With r²SCAN+U, we obtain for cesium thallium iron oxide (CsTlFe2O4) [R-3] an energy of formation of -1.54 eV/atom.
With DFT (PBEsol), we obtain for RuSiO4 [I41md] an energy of formation of -1.91 eV/atom.
Calculations on uranium vanadium antimonide (U3VSb5) [P63/mcm] with r²SCAN+rVV10 yield an energy of formation of -0.58 eV/atom.
Calculations on TaON [Pca21] with r2SCAN meta-GGA yield an energy of formation of -2.12 eV/atom.
Calculations on CsNa2VO4 [I-42m] with r2SCAN meta-GGA yield an energy of formation of -2.33 eV/atom.
With r2SCAN meta-GGA, we obtain for VRuSi [F-43m] an energy of formation of -0.30 eV/atom.
Calculations on Hf9Os3AlSi [P63/mmc] with r2SCAN meta-GGA yield an energy of formation of -0.50 eV/atom.
With r2SCAN meta-GGA, we obtain for potassium sodium zinc phosphide (K2NaZn3P3) [P-6m2] an energy of formation of -0.56 eV/atom.
With DFT (PBEsol), we obtain for LaYPt4Sn4 intermetallic [P4mm] an energy of formation of -0.85 eV/atom.
With r2SCAN meta-GGA, we obtain for NiSi3P [P-3m1] an energy of formation of -0.20 eV/atom.
Calculations on CsCl-type LaHg [Pm-3m] with DFT (PBEsol) yield an energy of formation of -0.54 eV/atom.
With r2SCAN meta-GGA, we obtain for Cs2NaPbBr2Cl4 [I4/mmm] an energy of formation of -1.69 eV/atom.
Calculations on Li3B4N5 [Cm] with r²SCAN+rVV10 yield an energy of formation of -1.06 eV/atom.
Calculations on Ba9Pd intermetallic [Immm] with r2SCAN meta-GGA yield an energy of formation of -0.06 eV/atom.
Calculations on HgZnSeTe [R3m] with DFT (PBEsol) yield an energy of formation of -0.29 eV/atom.
With r2SCAN meta-GGA, we obtain for bismuth zirconium fluoride (BiZr2F11) [Ibam] an energy of formation of -3.63 eV/atom.
Calculations on zirconium beryllium boride (ZrBeB) [P-6m2] with DFT (PBE) yield an energy of formation of -0.59 eV/atom.
With r2SCAN meta-GGA, we obtain for CaIn8 [I4/mmm] an energy of formation of -0.16 eV/atom.
With DFT-LDA, we obtain for WCo2Al intermetallic [P4/mmm] an energy of formation of -0.35 eV/atom.
Calculations on Cs3(OH)3·2H2O [Cm] with r²SCAN+rVV10 yield an energy of formation of -1.35 eV/atom.
With r2SCAN meta-GGA, we obtain for Y2Pt2In intermetallic [P4/mbm] an energy of formation of -1.19 eV/atom.
With r²SCAN+rVV10, we obtain for barium gold indium oxide (Ba2AuInO5) [P4/mmm] an energy of formation of -2.05 eV/atom.
Calculations on TbThAl4 [P6/mmm] with r2SCAN meta-GGA yield an energy of formation of -0.51 eV/atom.
Calculations on SnICl [Pnma] with rev-vdW-DF2 yield an energy of formation of -0.84 eV/atom.